We ran r²SCAN+rVV10 on Rb2PbMgBr6 [P21/c] and found that its avg. Bader charge (Rb) is 0.86 e, its avg. Bader charge (Pb) is 1.21 e, its avg. Bader charge (Mg) is 1.72 e and its avg. Bader charge (Br) is -0.77 e.

We ran r2SCAN meta-GGA on Bi2LaRh2 [P21/m, no. 11] and found that its avg. Bader charge (La) is 1.58 e, its avg. Bader charge (Rh) is -0.79 e and its avg. Bader charge (Bi) is 0.00 e.

We ran r²SCAN+rVV10 on CHN5O3 [Cc] and found that its avg. Bader charge (C) is 1.48 e, its avg. Bader charge (H) is 0.65 e, its avg. Bader charge (N) is -0.11 e and its avg. Bader charge (O) is -0.52 e.

When Cu2Ga3La [P6/mmm, no. 191] is calculated with r2SCAN meta-GGA, the avg. Bader charge (La) is 1.43 e, the avg. Bader charge (Cu) is -0.34 e and the avg. Bader charge (Ga) is -0.25 e.

When K2PuAl2Sb4 [C2/m] is calculated with r²SCAN+rVV10, the avg. Bader charge (K) is 0.78 e, the avg. Bader charge (Pu) is 1.38 e, the avg. Bader charge (Al) is 1.63 e and the avg. Bader charge (Sb) is -1.55 e.

We ran r²SCAN+rVV10 on C37H28O4 [I-4, no. 82] and found that its avg. Bader charge (O) is -1.16 e.

When AlCu2LaSn [P4/nmm, no. 129] is calculated with r2SCAN meta-GGA, the avg. Bader charge (La) is 1.48 e, the avg. Bader charge (Cu) is -1.02 e, the avg. Bader charge (Al) is 0.97 e and the avg. Bader charge (Sn) is -0.41 e.

We ran r2SCAN meta-GGA on Pd6AuSb2 [C2/m] and found that its avg. Bader charge (Pd) is -0.17 e, its avg. Bader charge (Au) is -0.25 e and its avg. Bader charge (Sb) is 0.63 e.

We ran r2SCAN meta-GGA on CaRh2Sn [P4/mmm, no. 123] and found that its avg. Bader charge (Ca) is 1.26 e, its avg. Bader charge (Rh) is -0.79 e and its avg. Bader charge (Sn) is 0.32 e.

We ran r²SCAN+rVV10 on Sr3RhBi3 [C2/m] and found that its avg. Bader charge (Sr) is 1.35 e, its avg. Bader charge (Rh) is -0.94 e and its avg. Bader charge (Bi) is -1.04 e.

We ran r2SCAN meta-GGA on Co2FeGe [P4/mmm, no. 123] and found that its avg. Bader charge (Co) is -0.17 e, its avg. Bader charge (Fe) is 0.41 e and its avg. Bader charge (Ge) is -0.06 e.

We ran r²SCAN+U on LiMn2O6Sn [P1, no. 1] and found that its avg. Bader charge (Li) is 0.91 e, its avg. Bader charge (Mn) is 1.93 e, its avg. Bader charge (Sn) is 2.53 e and its avg. Bader charge (O) is -1.22 e.

When TaNb12Au3 [Pmmm] is calculated with r2SCAN meta-GGA, the avg. Bader charge (Ta) is -0.43 e, the avg. Bader charge (Nb) is 0.49 e and the avg. Bader charge (Au) is -1.81 e.

We ran r²SCAN+rVV10 on Br8K2Sn3 [C2/m, no. 12] and found that its avg. Bader charge (K) is 0.86 e, its avg. Bader charge (Sn) is 1.19 e and its avg. Bader charge (Br) is -0.66 e.

We ran r²SCAN+rVV10 on BaP2S8U [P42/mbc, no. 135] and found that its avg. Bader charge (Ba) is 1.54 e, its avg. Bader charge (U) is 2.17 e, its avg. Bader charge (P) is 1.63 e and its avg. Bader charge (S) is -0.87 e.

When Ni4Si4V3 [Immm, no. 71] is calculated with r2SCAN meta-GGA, the avg. Bader charge (V) is 1.12 e, the avg. Bader charge (Ni) is -0.67 e and the avg. Bader charge (Si) is -0.17 e.

When PaPo3Tl2 [C2/m, no. 12] is calculated with r²SCAN+rVV10, the avg. Bader charge (Pa) is 1.72 e, the avg. Bader charge (Tl) is 0.39 e and the avg. Bader charge (Po) is -0.83 e.

We ran r²SCAN+rVV10 on IrLa6Sb2 [P-62m, no. 189] and found that its avg. Bader charge (La) is 0.98 e, its avg. Bader charge (Ir) is -2.31 e and its avg. Bader charge (Sb) is -1.79 e.

When B2HfRu5Zr2 [P4/mbm, no. 127] is calculated with r2SCAN meta-GGA, the avg. Bader charge (Hf) is 1.49 e, the avg. Bader charge (Zr) is 1.70 e, the avg. Bader charge (Ru) is -0.84 e and the avg. Bader charge (B) is -0.33 e.

We ran r²SCAN+U on KMn4O12P3 [Pnma, no. 62] and found that its avg. Bader charge (K) is 0.89 e, its avg. Bader charge (Mn) is 1.59 e, its avg. Bader charge (P) is 3.87 e and its avg. Bader charge (O) is -1.57 e.

We ran r2SCAN meta-GGA on F4La2S [R-3m, no. 166] and found that its avg. Bader charge (La) is 2.28 e, its avg. Bader charge (S) is -1.33 e and its avg. Bader charge (F) is -0.80 e.

When CrIr2Ru [Pmm2, no. 25] is calculated with r2SCAN meta-GGA, the avg. Bader charge (Cr) is 0.99 e, the avg. Bader charge (Ru) is 0.15 e and the avg. Bader charge (Ir) is -0.57 e.

When Ag2HgGeTe2Se2 [Fmm2] is calculated with r²SCAN+rVV10, the avg. Bader charge (Ag) is 0.23 e, the avg. Bader charge (Hg) is 0.30 e, the avg. Bader charge (Ge) is 0.74 e, the avg. Bader charge (Te) is -0.21 e and the avg. Bader charge (Se) is -0.54 e.

We ran r2SCAN meta-GGA on PtAu3Sn6 [P21/c] and found that its avg. Bader charge (Pt) is -1.15 e, its avg. Bader charge (Au) is -0.84 e and its avg. Bader charge (Sn) is 0.61 e.

We ran r2SCAN meta-GGA on CoIrNi [C2/m, no. 12] and found that its avg. Bader charge (Co) is 0.37 e, its avg. Bader charge (Ni) is 0.18 e and its avg. Bader charge (Ir) is -0.55 e.

When C12H10N2S6 [P-1, no. 2] is calculated with r²SCAN+rVV10, the avg. Bader charge (C) is 0.05 e, the avg. Bader charge (H) is 0.04 e, the avg. Bader charge (N) is -1.21 e and the avg. Bader charge (S) is 0.24 e.

We ran r2SCAN meta-GGA on AsCaGa [Cmcm, no. 63] and found that its avg. Bader charge (Ca) is 1.41 e, its avg. Bader charge (Ga) is 0.11 e and its avg. Bader charge (As) is -1.53 e.

We ran r2SCAN meta-GGA on CsK2O4Os [I-4m2, no. 119] and found that its avg. Bader charge (Cs) is 0.84 e, its avg. Bader charge (K) is 0.86 e, its avg. Bader charge (Os) is 1.83 e and its avg. Bader charge (O) is -1.10 e.

We ran r²SCAN+rVV10 on Pb5Bi2Po2S6 [P-3m1] and found that its avg. Bader charge (Pb) is 1.06 e, its avg. Bader charge (Bi) is 0.82 e, its avg. Bader charge (Po) is -0.33 e and its avg. Bader charge (S) is -1.04 e.

When Ca3Cu2Mg4 [C2/m, no. 12] is calculated with r2SCAN meta-GGA, the avg. Bader charge (Ca) is 1.24 e, the avg. Bader charge (Mg) is 0.38 e and the avg. Bader charge (Cu) is -2.62 e.

We ran r2SCAN meta-GGA on AlCa2OSc [P4/mmm, no. 123] and found that its avg. Bader charge (Ca) is 1.29 e, its avg. Bader charge (Sc) is 1.33 e, its avg. Bader charge (Al) is -2.36 e and its avg. Bader charge (O) is -1.55 e.

We ran r2SCAN meta-GGA on Pt2Sc3Sn3 [P-62m, no. 189] and found that its avg. Bader charge (Sc) is 1.59 e, its avg. Bader charge (Pt) is -1.76 e and its avg. Bader charge (Sn) is -0.42 e.